crystal & symmetry & method & result \\
\hline
GdMnRuH6 & F-43m & r2SCAN & total magnetic moment per formula unit 2.99 μB \\
ZrW2O8 & P-3m1 & r2SCAN & magnetic moment 0.00 μB per formula unit \\
LaVNiP2 & I-4m2 & r2SCAN & net moment per formula unit 1.98 μB \\
CuXeI & P4/nmm & r2SCAN+D4 & net moment 0.00 μB/formula unit \\